Calculated properties

Q: What does PW91 give for tetragonal MnOsWZr in I-4m2?
A: The magnetic moment is 0.00 μB per formula unit.

Task: estimate the mBEEF result for PrGaSe2 in Pm (remark: another spin order may be lower).
Answer: magnetic moment per formula unit 2.12 μB

Task: estimate the r2SCAN meta-GGA result for orthorhombic Co3Ni3Ti2 in Pmmm.
Answer: magnetic moment per formula unit 2.63 μB

Q: What does r2SCAN+rVV10 give for orthorhombic In3SbSe3 in Pnma?
A: The total magnetic moment is 0.00 μB/formula unit.

Task: estimate the r2SCAN meta-GGA result for tetragonal Al3Ir4Zn2 in I4/mmm.
Answer: magnetic moment 0.00 μB/formula unit

Q: What does r2SCAN meta-GGA give for orthorhombic N4Sc3Ti in Cmmm?
A: The magnetic moment is 0.00 μB/formula unit.

Q: What does HISS give for MnNi5Zn6 in Immm?
A: The total spin moment per formula unit is 3.95 μB.

Task: estimate the r2SCAN meta-GGA result for SrCo2Ga3 in P6/mmm.
Answer: magnetic moment per formula unit 0.00 μB